Calculated properties

DFT (r2SCAN) gives Li$_{10}$Hf$_2$MoN$_8$ in P2$_1$/m a calculated band gap of 2.49 eV.

DFT (r2SCAN) gives Pt$_2$NiGe in Fmmm a calculated band gap of 0.00 eV.